r2SCAN+D3(BJ) gives rutile HfO₂ a volume of the unit cell of 74.94 Å³ and a number of atoms in the cell of 6.
SevenNet-l3i5+D3(BJ) (machine-learned potential) gives tetragonal SnSi₃O₈ (space group P4̄, no. 81) a volume of the unit cell of 189.7 Å³, a number of formula units Z of 1 and a volume per atom of 15.81 Å³.
r2SCAN+rVV10 predicts that trigonal Ca₁₀Sr₅Li₂Si₄S₁₈ (space group P3m1, no. 156) has a volume of the unit cell (Z = 1) of 906.8 Å³.
GGA-PBE predicts that orthorhombic In₂Pt₁₀CS (space group Pmmm, no. 47) has a volume of the unit cell of 220.7 Å³, a number of formula units Z of 1 and a volume per atom of 15.77 Å³.
LDA gives rhombohedral ZrHf₂N₂ (space group R3m, no. 160) a volume of the unit cell (hexagonal axes) of 200.8 Å³ and a number of atoms in the cell of 15.
GFN1-xTB (tight binding) predicts that trigonal Nb₂SSe₃ (space group P3m1, no. 156) has a volume of the unit cell of 103.2 Å³, a number of formula units Z of 1 and a volume per atom of 17.20 Å³.
HSE gives monoclinic Nb₃LaO₉ (space group C2/m, no. 12) a volume of the unit cell (Z = 4) of 725.9 Å³.
r²SCAN gives tetragonal Ir₈Ru (space group I4/mmm, no. 139) a volume of the unit cell of 254.2 Å³ and a number of formula units Z of 2.
HSE gives hexagonal Ti₅Sc (space group P6̄2m, no. 189) a volume of the unit cell of 109.2 Å³ and a number of formula units Z of 1.
PET-OMat-S (machine-learned potential) gives TiZnSb (space group P4/nmm) a volume of the unit cell (Z = 2) of 118.0 Å³ and a volume per atom of 19.67 Å³.
N12 gives HfZr2MoN4 (space group P3m1) a volume of the unit cell of 88.33 Å³, a number of formula units Z of 1 and a volume per atom of 11.04 Å³.
r²SCAN predicts that trigonal LuY₂LaO₆ (space group P3m1, no. 156) has a volume of the unit cell (Z = 1) of 140.4 Å³.
r²SCAN predicts that trigonal Ni₂NbTi (space group P3m1, no. 156) has a volume of the unit cell of 164.2 Å³, a number of atoms in the cell of 12 and a volume per atom of 13.68 Å³.
GGA-PBEsol gives chalcopyrite CuGaS2 (space group I-42d) a volume of the unit cell (16 atoms) of 297.5 Å³ and a volume per atom of 18.59 Å³.
r²SCAN gives tetragonal KCN (space group P4₁, no. 76) a volume of the unit cell of 214.2 Å³, a number of atoms in the cell of 12 and a volume per atom of 17.85 Å³.
AM05 gives D03 GaFe₃ (space group Fm3̄m, no. 225) a volume of the unit cell of 181.4 Å³ and a number of formula units Z of 4.
r2SCAN+U gives monoclinic CeTl₂RbCl₆ (space group P2₁/c, no. 14) a volume of the unit cell of 687.6 Å³ and a number of formula units Z of 2.
r²SCAN gives monoclinic CuScCaSe₃ (space group P2₁/m, no. 11) a volume of the unit cell of 265.1 Å³ and a number of atoms in the cell of 12.
r2SCAN+rVV10 predicts that TlY5Se8 (space group I-4) has a volume of the unit cell (Z = 2) of 678.7 Å³.
r²SCAN predicts that MoTiN2 (space group R3m) has a volume of the unit cell (hexagonal axes) of 144.1 Å³, a number of formula units Z of 3 and a volume per atom of 12.01 Å³.
r2SCAN+U gives hexagonal CrCuO₂ (space group P6₃/mmc, no. 194) a volume of the unit cell of 87.44 Å³ and a number of atoms in the cell of 8.
r2SCAN+rVV10 predicts that orthorhombic AlYSe₃ (space group Cmc2₁, no. 36) has a volume of the unit cell (20 atoms) of 548.6 Å³.
BEEF-vdW predicts that tetragonal Cd₅STe₄ (space group I4̄, no. 82) has a volume of the unit cell of 696.9 Å³, a number of formula units Z of 2 and a volume per atom of 34.85 Å³.
r²SCAN predicts that tetragonal V₂Hf₅Cr₄Sc₂Ba₈As₂O₂₀ (space group P4/mmm, no. 123) has a volume of the unit cell (43 atoms) of 669.5 Å³.